Calculations on Cu₂MnSiSe₄ [I4̄2m, no. 121] (constrained to the Cu₂CdSiSe₄ lattice) with LC-ωPBE yield a lowest zone-center optical phonon frequency (negative if imaginary) of 62.76 cm-1.

Calculations on Ni₃IrGa [P2₁/c, no. 14] with DFT (r2SCAN) yield an electron occupation of the 3d subshell per nickel atom of 8.8, an occupied Ni 3d band centre relative to E_F of -2.10 eV, an electron occupation of the 5d subshell per iridium atom of 8.0, an occupied Ir 5d band centre relative to E_F of -3.58 eV, an electron occupation of the 4s subshell per gallium atom of 1.2 and an occupied Ga 4s band centre relative to E_F of -7.82 eV.